DFT results

With r²SCAN+rVV10, we obtain for ReTi2S2Se4 [P3m1] a volume of the conventional unit cell of 193.6 Å³ and a number of formula units Z of 1.

Calculations on Hf3Cu4 [I4/mmm] with r2SCAN meta-GGA yield a conventional cell volume (14 atoms) of 221.9 Å³.

Calculations on monoclinic Bi$_2$TlO$_4$F [C2/m] with SevenNet-l3i5 (machine-learned potential) yield a conventional cell volume of 239.4 Å³ and a number of atoms in the cell of 16.

With r2SCAN meta-GGA, we obtain for TiCrBe4 [P-3m1] a cell volume V (12 atoms) of 124.0 Å³.